Au2HgGeS4 [Pmn21] by r2SCAN → unit-cell volume 377.5 Å³, number of atoms in the cell 16, volume per atom 23.59 Å³
NbBr5 [P-1] by revPBE (remark: it relaxed far from the starting structure) → unit-cell volume 785.5 Å³, number of atoms in the cell 12
B33 ZrNi [Cmcm] by PBEsol → unit-cell volume 129.2 Å³, number of atoms in the cell 8
CuSc16Ge7Se32 [P-43m] by HSEsol → unit-cell volume 1376 Å³, number of atoms in the cell 56